Calculated properties

amorphous Si65Al35 oxynitride with 22% N by DFT-r2SCAN (remark: a learned potential made the glass) -> static dielectric constant ε0 6.469
Sr2ZnSbO6 (space group R-3) by DFT-HSE06 -> calculated single-spin-channel band gap 4.49 eV
BaCu2AlSe4 (space group I222) by r²SCAN+rVV10 -> orbital-resolved DOS at EF for Ba 5d (eV⁻¹ per Ba atom) 0.036, orbital-resolved DOS at EF for Cu 3d (eV⁻¹ per Cu atom) 0.68, orbital-resolved DOS at EF for Al 3p (eV⁻¹ per Al atom) 0.045, orbital-resolved DOS at EF for Se 4p (eV⁻¹ per Se atom) 0.50
CsCl-type YTl (space group Pm-3m) by DFT-r2SCAN -> ħω_p 4.3 eV, rms electron speed at EF 0.53 ×10⁶ m/s, density of states at the Fermi level for both spins 0.67 per eV per atom, λep 0.34, transport e-ph coupling strength (λtr) 0.56, energy below which phonons contribute 50% of the transport coupling constant λtr 7.1 meV
HgIn2PaBr6 (space group C2) by r²SCAN+rVV10 -> formation energy per atom -1.12 eV/atom
Ca5Al2N4 (space group Cmce) by DFT-r2SCAN -> logarithmic volume derivative of the magnetic moment 1.31, B 74.7 GPa
Al2GeSe (space group I-42d), Se_Ge by DFT-HSE06 (remark: further charges may be stable) -> (2+/0) thermodynamic transition level above the valence band edge 1.28 eV, (2+/0) thermodynamic transition level below the conduction band edge 0.53 eV
InGaTeSe (space group P63mc) by DFT-HSE06 -> calculated minimum direct energy gap 1.15 eV, calculated fundamental gap including spin–orbit effects 1.09 eV
HfAsO4F (space group C2/m), Cl substituting for O (site 1 of 3), 1 in 16 by DFT-PBEsol -> total magnetization of the cell 1 μB, largest on-site spin moment 0.272 μB
Y6Au5Sn (space group Cmmm) by DFT-r2SCAN -> worst-axis resistivity scaling figure of merit ρ0 × λ 24.6 ×10⁻¹⁶ Ω m²
MgCu2Si (space group Cmcm) by DFT-HSE06 -> calculated VBM–CBM gap 0.00 eV
MgNb2Co3Sb3 (space group Cc) by DFT-r2SCAN -> convex hull distance ΔE_hull 0.0 meV per atom, cohesive energy per atom 4.45 eV/atom, density 7.95 g/cm3, heat of formation with spin-orbit effects included -0.404 eV/atom
Ag2HgGeTe2Se2 (space group Fmm2), (001) surface, ending in half a plane of Ag over 2 Se by r²SCAN+rVV10 -> vacuum work function 5.17 eV
B2 HoRh (110) on cubic CaS (100) by r²SCAN+rVV10 with HSE06 band edges (remark: this method failed a lab check: a barrier's change between two metals on one substrate; 4f levels left out) -> ΦBn 0.227 eV, ΦBp 3.17 eV
CaVSeO6 (space group P-31c) by r²SCAN and HSE06 -> frequency of the highest polar LO mode 763 cm^-1
cubic SrO (100) with a cubic BeSe (100) overlayer by r²SCAN+rVV10 with HSE06 band edges -> Ev(BeSe) - Ev(SrO) 2.00 eV, Ec(BeSe) - Ec(SrO) 0.56 eV
Ca3B2N4 (space group Cmce) by DFT-r2SCAN -> average electron effective mass 0.48 m_0
Ca2ZnRhO6 (space group P21/c) by DFT-r2SCAN -> number of electrons in occupied 3d states per Zn atom 9.9, mean energy of the filled zinc 3d states measured from the valence band edge -4.62 eV, number of electrons in occupied 4d states per Rh atom 6.5, mean energy of the filled rhodium 4d states measured from the valence band edge -4.72 eV, number of electrons in occupied 2p states per O atom 5.1, mean energy of the filled oxygen 2p states measured from the valence band edge -2.29 eV
K2TlRhF6 (space group Fm-3m) by DFT-r2SCAN -> K-site Vzz 0.00 ×10²¹ V/m², Tl-site Vzz 0.00 ×10²¹ V/m², Rh-site Vzz 0.00 ×10²¹ V/m², F-site Vzz 13.5 ×10²¹ V/m², ηQ(F) 0.00
Mo2Ga2C (space group P63/mmc), at 600 K by DFT-r2SCAN -> cubic force at classical thermal amplitudes (% of harmonic) 22, percentage contribution of four-phonon processes to the scattering of heat-carrying phonons 16, coherence contribution to lattice thermal conductivity in percent 4
CsCo2PuCl8 (space group R32) by r²SCAN+U+rVV10 -> electron effective mass for density of states calculations 25 m_0, Nc at 300 K 3.2e+21 per cm³, energy offset of the next same-spin conduction band 0.00 eV, opposite-spin CB edge relative to the overall CB minimum 1.56 eV, mh* (DOS) 19 m_0, VB effective density of states at 300 K 2e+21 per cm³
Ta2Ru3Zn (space group P4/mmm), neutral Va_Zn, zinc-rich environment by DFT-r2SCAN -> unrelaxed formation energy E_f 2.06 eV, change in total magnetic moment 0.0 μB
Ti3Ni2Zn3 (space group P-62m) by DFT-r2SCAN -> width of the photon-energy range with hyperbolic dispersion 0.00 eV, average interband contribution to Im(ε) in the 800–2500 nm range 39
NiScF6 (space group R-3), at T = 300 K by r²SCAN+U -> Λ_median of heat-carrying phonons 12 nm, v_median of heat-carrying phonons 3.1 km s⁻¹, median relaxation time of heat-carrying phonons 3.9 ps